DFT results

[DFT-PBEsol] C15 TiCr2, -1.2% [111] uniaxial strain: computed band gap = 0.00 eV
[DFT-HSE06] cubic Tl2MnF6 (space group #225): computed band gap = 3.78 eV
[DFT-r2SCAN] orthorhombic Zr5FeAu2 (space group #62): computed band gap = 0.00 eV
[DFT-r2SCAN] orthorhombic MoGaB (space group #63): computed band gap = 0.00 eV
[GLLB-SC] SnIBr2 (space group C2/m): computed band gap = 3.40 eV
[DFT-r2SCAN] WFe5Si4 (space group P4/mmm): computed band gap = 0.00 eV
[DFT-HSE06] CsRbSiSeS2 (space group C2/m): computed band gap = 3.64 eV
[DFT-PBEsol] (010)-oriented orthorhombic ordered In0.6Al0.4P0.8As0.2 surface (space group #44), 8.1 Å thick layer: computed band gap = 1.02 eV
[HSE03] tetragonal ordered In0.8Ga0.2P (space group #82): computed band gap = 1.42 eV [measured: In0.8Ga0.2P (alloy, F-43m): band gap 1.54 eV (single crystal, 300 K, direct, absorption)]
[r2SCAN+rVV10] ScRu2Si2 (space group I4/mmm): computed band gap = 0.00 eV
[DFT-r2SCAN] tetragonal Ba2IrPd3Sb4 (space group #115): computed band gap = 0.00 eV
[DFT-r2SCAN] orthorhombic Ag3GeS4 (space group #31): computed band gap = 0.00 eV